Computed values

With r2SCAN, we obtain for MgYCu₂ [P4/mmm] (using the MgScCu₂ cell parameters) a ρ0λ within the basal plane of 10.29 10⁻¹⁶ Ω m² and a ρ0 × λ (∥ c) of 8.595 10⁻¹⁶ Ω m².
With PBEsol, we obtain for InGaSn₂ [P4/mmm] a ρ0λ within the basal plane of 7.023 10⁻¹⁶ Ω m² and a ρ0 × λ (∥ c) of 8.065 10⁻¹⁶ Ω m².
With r2SCAN, we obtain for MgTaAu₂ [P4/mmm] (using the MgTaIr₂ cell parameters) a ρ0λ within the basal plane of 6.558 10⁻¹⁶ Ω m² and a ρ0 × λ (∥ c) of 12.05 10⁻¹⁶ Ω m².
With r2SCAN, we obtain for TiIn [P4/mmm] a ρ0λ within the basal plane of 10.86 10⁻¹⁶ Ω m² and a ρ0 × λ (∥ c) of 16.23 10⁻¹⁶ Ω m².
Calculations on Pt2CuB [P-3m1] (on the lattice of Pt2AgB) with PBEsol yield a ρ0λ within the basal plane of 16.42 10⁻¹⁶ Ω m² and a ρ0 × λ (∥ c) of 11.29 10⁻¹⁶ Ω m².
Calculations on CaRhZn2 [R3m] with r2SCAN yield a ρ0λ within the basal plane of 12.10 10⁻¹⁶ Ω m² and a ρ0 × λ (∥ c) of 28.11 10⁻¹⁶ Ω m².
Calculations on NbAs [R3m] (on the lattice of ZrAs) with r2SCAN yield a ρ0λ within the basal plane of 11.84 10⁻¹⁶ Ω m² and a ρ0 × λ (∥ c) of 10.53 10⁻¹⁶ Ω m².
Calculations on La₂Pd₂SnAs [P-6m2] with PBEsol yield a ρ0λ within the basal plane of 24.03 10⁻¹⁶ Ω m², a ρ0 × λ (∥ c) of 25.15 10⁻¹⁶ Ω m², a Poisson's ratio from the Hill-averaged bulk and shear moduli of 0.336, a longitudinal sound velocity vl (polycrystalline) of 4.048 km s⁻¹, a speed of sound (shear waves, polycrystal) of 2.011 km s⁻¹ and a ΘD (elastic) of 235.0 K.